Simulation summary

r2SCAN gives WMoO4 (Cmmm) a unit cell volume of 132.5 Å³ and a number of atoms in the cell of 12.